{"formula": "Ti₂LaBaO₆", "sg": "#123", "xc": "HSE06 hybrid DFT", "calculated band gap [eV]": 0.00}
{"formula": "Fm-3m CaSe(100) on Pm-3m BaZrO3(100)", "xc": "r²SCAN+rVV10 with HSE06 band edges", "valence offset (film less substrate) [eV]": 2.29, "conduction offset (film less substrate) [eV]": 0.457}
{"formula": "TiLuO₃", "sg": "#62", "case": "at a temperature of 600 K", "xc": "r²SCAN+U", "frequency below which heat is carried in 100 nm grains (50%) [cm-1]": 73, "frequency below which heat is carried in 100 nm grains (90%) [cm-1]": 381}
{"formula": "BaGeAs", "sg": "#187", "xc": "r²SCAN+rVV10", "bulk modulus [GPa]": 46}
{"formula": "AlGaInBSb₄", "sg": "#82", "xc": "r2SCAN meta-GGA", "lowest optical phonon at the zone centre (negative if imaginary) [cm⁻¹]": 63.99}
{"formula": "Sn₃PtBa₂", "sg": "#25", "xc": "r2SCAN meta-GGA", "states at Fermi level with spin-orbit coupling [per eV per atom]": 0.46}
{"formula": "α-Al₂ZnS₄(111) surface", "case": "top layer a half-occupied layer of Al, then S, from the bulk band edges", "xc": "r2SCAN meta-GGA", "surface electron affinity [eV]": 4.60}
{"formula": "RhLa₆Sb₂", "sg": "#189", "xc": "r²SCAN+rVV10", "electrons per atom (filled shells, La 5d)": 2.2, "band centre from the Fermi level (filled shells, La 5d) [eV]": -1.62, "electrons per atom (filled shells, La 4f)": 0.1, "band centre from the Fermi level (filled shells, La 4f) [eV]": -1.42, "electrons per atom (filled shells, Rh 4d)": 8.3, "band centre from the Fermi level (filled shells, Rh 4d) [eV]": -2.54}
{"formula": "Hg₃SeS₂", "sg": "#36", "xc": "r²SCAN + SOC", "remark": "The undoped crystal's own electrons and holes change the coefficient by 10 μV/K or more up to 10¹⁹ per cm³ at 300 K, up to 10²⁰ at 600 K and up to 10²⁰ at 900 K, and the second set's often at heavier doping and lower temperature too. Those values, of which some even have their sign reversed, hang on the gap, and on giving electrons and holes the same relaxation time. r2SCAN can close a real gap. HSE06 gives these bands a gap of 0.23 eV", "undoped conductivity over relaxation time (300 K) [×10¹⁸ per Ω m s]": 0.84, "undoped conductivity over relaxation time (600 K) [×10¹⁸ per Ω m s]": 2.0, "undoped conductivity over relaxation time (900 K) [×10¹⁸ per Ω m s]": 3.5}
{"formula": "Ga₄In₃Pd₄", "sg": "#71", "xc": "r2SCAN meta-GGA", "interband ε2 (3 eV)": 11, "interband ε2 (5 eV)": 6.6}
{"formula": "NbYbO₄", "sg": "#15", "xc": "r2SCAN meta-GGA", "electrons per atom (filled shells, Yb 5d)": 1.1, "band centre from the valence band top (filled shells, Yb 5d) [eV]": -3.42, "electrons per atom (filled shells, Yb 4f)": 13, "band centre from the valence band top (filled shells, Yb 4f) [eV]": -1.33, "electrons per atom (filled shells, Nb 4d)": 2.5, "band centre from the valence band top (filled shells, Nb 4d) [eV]": -3.84}
{"formula": "C₁₆H₁₉BrN₂O", "sg": "#2", "xc": "r²SCAN+rVV10", "energy above hull [meV/atom]": 181, "cohesive energy [eV/atom]": 4.77, "density [g/cm³]": 1.64}
{"formula": "zircon-structured HfSiO₄(100) with a TiN(001) overlayer", "xc": "r²SCAN+rVV10", "remark": "this method failed a lab check: a work of adhesion's change between two substrates", "work of separation [J/m²]": 0.720, "work of adhesion (at most twice the metal's surface energy) [J/m²]": 0.724, "contact angle [degrees]": 126}
{"formula": "Ga₂CaP₂", "sg": "#194", "case": "at a temperature of 300 K", "xc": "r2SCAN meta-GGA", "lattice thermal conductivity within one 100 nm grain (a) [W/(m K)]": 6.6, "lattice thermal conductivity within one 100 nm grain (b) [W/(m K)]": 6.6, "lattice thermal conductivity within one 100 nm grain (c) [W/(m K)]": 4.8}
{"formula": "FeV₅P₆O₂₄", "sg": "#1", "xc": "r²SCAN+U", "energy above hull [meV/atom]": 49, "density [g/cm³]": 3.42}
{"formula": "GaAu₆Ca₂", "sg": "#164", "xc": "r2SCAN meta-GGA", "shear modulus [GPa]": 11.4, "Young's modulus [GPa]": 32.9, "Poisson ratio": 0.44, "density [g/cm³]": 12.1, "hydrostatic bulk modulus [GPa]": 93.0, "universal anisotropy index": 2.3}